Simulation summary

Calculations on I-42d ZnSnSb2(110) on P21/c As2Se3(010) with r²SCAN+rVV10 yield a work of separation of 0.38 J/m², a shortest distance across of 2.82 Å and an interface dipole of -0.01 eV. With r2SCAN, we obtain for La1 O6 Ru1 Sr1 Zn1 (space group Pc, #7) an electron mass (at 8° from the normal to the ab plane) of 9.6 m_e, an electron mass (at 8° from a) of 22 m_e and an electron mass (along b) of 23 m_e. Calculations on Fe2CoGa (space group P4/mmm) with r2SCAN yield an elastic constant (C11) of 197 GPa, an elastic constant (C12) of 145 GPa, an elastic constant (C13) of 126 GPa, an elastic constant (C33) of 241 GPa, an elastic constant (C44) of 113 GPa and an elastic constant (C66) of 132 GPa. Calculations on Li$_2$AgSb (100) on tin dioxide (110), fit 2 with r²SCAN+rVV10 with HSE06 band edges yield a valence offset (film less substrate) of 3.94 eV and a conduction offset (film less substrate) of 1.76 eV. Calculations on Ba2 In1 O6 Pu1 (space group P$\bar{1}$, #2) with r2SCAN yield a nearest neighbours (Pu–O) of 2.13 Å, a nearest neighbours (In–O) of 2.17 Å and a nearest neighbours (Ba–O) of 2.75 Å. With r²SCAN with HSE06 band edges, we obtain for $\mathrm{v_{Mg}}$ in Ca2 Mg1 O3 (space group P$\bar{3}$m1, #164) (under the most favorable growth conditions for the defect) a formation energy with Fermi level at valence band top (charge +2) of 3.46 eV, a formation energy with Fermi level at valence band top (charge -1) of 4.47 eV and a formation energy with Fermi level at valence band top (charge -2) of 6.11 eV. Calculations on Bi2 Mg1 O6 Ti1 (space group P4mm, #99) with r2SCAN yield an energy above hull of 63 meV/atom, a cohesive energy of 5.00 eV/atom, a density of 7.32 g/cm³ and a formation energy with spin-orbit coupling of -2.107 eV/atom. With PET-OMat-S+D3(BJ) (machine-learned potential), we obtain for As1 Ga5 N2 P2 (space group C222$_1$, #20) a volume of 16.7 Å³ per atom. Calculations on Ge1 Mn3 N1 (space group Pm$\bar{3}$m, #221) with r2SCAN yield an absorption of a small sphere in water (400 to 700 nm) of 17 μm²/μm³ and an absorption of a small sphere in water (700 to 1350 nm) of 6.0 μm²/μm³. With r2SCAN, we obtain for Ba2 La1 Nb1 O6 (space group I4/m, #87) an electrons per atom (filled shells, Ba 5p) of 5.9, a band centre from the valence band top (filled shells, Ba 5p) of -10.81 eV, an electrons per atom (filled shells, La 5d) of 1.3, a band centre from the valence band top (filled shells, La 5d) of -2.18 eV, an electrons per atom (filled shells, La 4f) of 0.3 and a band centre from the valence band top (filled shells, La 4f) of -1.13 eV. With r2SCAN, we obtain for a La2 O5 Sn1(101) slab (space group Pnma, #62) (outermost layer SnO$_2$, subsurface LaO$_2$) a theoretical gap at face of 1.02 eV. Calculations on Al1 Cu1 Ni1 Zr1 (space group P6$_3$mc, #186) with r2SCAN yield a field gradient Vzz (Al) of 4.07 ×10²¹ V/m², a field gradient's asymmetry (Al) of 0.00, a quadrupole coupling size (Al) of 14.4 MHz and a highest NQR line (Al) of 4.33 MHz. With r²SCAN+rVV10, we obtain for SnS (space group P3m1) a nearest neighbours (Sn–S) of 2.62 Å. With r2SCAN, we obtain for O4 Sc1 Zr3 (space group Pm$\bar{3}$m, #221) a density of 6.77 g/cm³, a cohesive energy of 6.64 eV/atom and a states at Fermi level of 0.423 per eV per atom. Calculations on Np1 Sb1 Se4 (space group C2/m, #12) with r²SCAN+rVV10 yield a states at Fermi level with spin-orbit coupling of 0.48 per eV per atom. With r2SCAN, we obtain for Fe4 Mo1 (space group I4/m, #87) a site moments (Mo) of -0.64 μB and a site moments (Fe) of 2.58 μB.